Calculated properties

| crystal | space group | system | functional | surface ionization energy [eV] | measured |
|---|---|---|---|---|---|
| ScNbO4 (scandium niobate) | #12 | (1 1 0) facet, 11.1 Å thick | MS-B86bl | 6.84 | - |
| ordered AgGaTe0.5Se1.5(1 1 0) | #5 | outermost layer Se, subsurface Ga, from the bulk band edges | HSE | 6.00 | - |
| Pb3O4 (lead(II,IV) oxide) | #55 | (1 0 0) facet, outermost layer 2 O, subsurface 3 Pb, from the bulk band edges | r²SCAN | 6.14 | - |
| 33R-silicon carbide(01-12) | #160 | outermost layer C, subsurface Si, C, Si (out of SiC) and C, from the bulk band edges | r²SCAN | 6.23 | SiC (phase not stated): surface ionisation energy 6.5 eV (approximate value) |
| Sr2C3 | Fdd2 | (100) surface, ending in SrC over C, from the bulk band edges | HSE | 2.24 | - |
| Sr3Sc2O6(1 0 1) | #139 | outermost layer ScO, subsurface O, from the bulk band edges | HSE | 5.10 | - |
| ordered Mg0.5Cd0.5Te(10-14) | #160 | outermost layer half a layer of MgCd, subsurface 2 Te, from the bulk band edges | r²SCAN+rVV10 | 6.09 | - |
| MgAgSb | F-43m | (110) surface | r²SCAN | 4.10 | - |